Calculated properties

r2SCAN+U run on CuIn₂GeO₆ (P1) finished: number of electrons in occupied 4s states per Ge atom = 0.6, centroid of the occupied Ge 4s PDOS (E_VBM = 0) = -7.57 eV, number of electrons in occupied 4p states per Ge atom = 0.9, centroid of the occupied Ge 4p PDOS (E_VBM = 0) = -4.47 eV, number of electrons in occupied 2p states per O atom = 5.0, centroid of the occupied O 2p PDOS (E_VBM = 0) = -2.58 eV